Formula & Space group & Method & Heat of formation [eV/atom] \\
\hline
K-Zn-Bi compound KZnBi & P6$_{3}$/mmc, #194 & r2SCAN & -0.39 \\
CaIn2Te4 & I422 & r²SCAN+rVV10 & -0.79 \\